Computed values

| compound | symmetry | method | result |
|---|---|---|---|
| antifluorite Li₂S | Fm3̄m, cubic | PET-OMat-S (machine-learned potential) | unit cell volume 184.9 Å³; number of formula units Z 4 |
| SnTaS2 | R-3m | DFT (r2SCAN) | conventional cell volume (hexagonal axes, Z = 3) 256.1 Å³; volume per atom 21.34 Å³ |
| CaZrF₆ | P1̄, triclinic | DFT (r2SCAN) | unit cell volume 200.0 Å³; number of formula units Z 2; volume per atom 12.50 Å³ |
| hcp Tm | - | DFT (PBEsol) | conventional cell volume (2 atoms) 61.79 Å³ |
| Sc3TaC2 | R-3m | DFT (r2SCAN) | unit cell volume (hexagonal axes) 586.8 Å³; number of formula units Z 6 |
| CuRh(SO₄)₂ | C2/m, monoclinic | DFT (r2SCAN) | unit cell volume 276.7 Å³; number of formula units Z 2; volume per atom 11.53 Å³ |
| V₃Mo₂Re₄N₈ | P6̄m2, hexagonal | DFT (r2SCAN) | unit cell volume (17 atoms) 168.0 Å³; volume per atom 9.880 Å³ |
| BiInO₃ | I4/m, tetragonal | DFT (r2SCAN) | unit cell volume 692.0 Å³; number of formula units Z 8; volume per atom 17.30 Å³ |
| IrNiGe2 | Pmn21 | PET-OMat-S (machine-learned potential) | cell volume V (8 atoms) 120.4 Å³ |
| In | Fm3̄m, cubic | PET-OMAD-S (machine-learned potential) | cell volume V (4 atoms) 102.4 Å³ |
| Pr3Ni6Si2 | Im-3m | DFT (PBEsol) | unit-cell volume (44 atoms) 696.1 Å³ |
| IrTeI | Pmmn | r2SCAN+rVV10 | unit cell volume (Z = 2) 171.3 Å³ |
| La₂InPbSi₂ | Imm2, orthorhombic | MACE-MPA-0 (machine-learned potential) | unit-cell volume (12 atoms) 327.3 Å³; volume per atom 27.28 Å³ |
| HfPdZn₂ | P4/mmm, tetragonal | DFT (PBEsol) | unit cell volume (Z = 1) 63.76 Å³; volume per atom 15.94 Å³ |
| Sc₄AuZn₃ | P4/mmm, tetragonal | DFT (r2SCAN) | volume of the unit cell 149.1 Å³; number of formula units Z 1; volume per atom 18.64 Å³ |
| CaAl₂F₈ | C2/c, monoclinic | DFT (r2SCAN) | cell volume V (44 atoms) 539.4 Å³ |
| TiAl4 | I4/m | DFT (r2SCAN) | volume of the unit cell 158.7 Å³; number of formula units Z 2 |
| Zr₆NbBi | Amm2, orthorhombic | vdW-DF2 | unit cell volume (16 atoms) 388.8 Å³; volume per atom 24.30 Å³ |
| Zr₆GaC₄ | Cmcm, orthorhombic | DFT (r2SCAN) | unit cell volume 670.6 Å³; number of formula units Z 4; volume per atom 15.24 Å³ |
| Hf3Fe4As4 | Pm | DFT (r2SCAN) | unit cell volume (Z = 1) 181.3 Å³; volume per atom 16.48 Å³ |
| epsilon-FeO(OH) | Pmn2₁, orthorhombic | DFT (PBE) | unit cell volume (8 atoms) 67.44 Å³ |
| cubic GaP | - | DFT (PBEsol) | unit-cell volume 161.3 Å³; number of formula units Z 4 |
| simple cubic Sb | - | r2SCAN+D4 | unit cell volume (1 atom) 28.99 Å³ |
| YLuPAsO₈ | I4̄m2, tetragonal | DFT (PBEsol) | unit cell volume (Z = 2) 293.2 Å³; volume per atom 12.22 Å³ |